Computed values

* BiSc3Te3 (space group P21/m, No. 11): r²SCAN volume of the unit cell 418.3 Å³, number of formula units Z 2
* Eu3Cr2O7 (space group I4/mmm, No. 139): r²SCAN conventional cell volume 287.8 Å³, number of formula units Z 2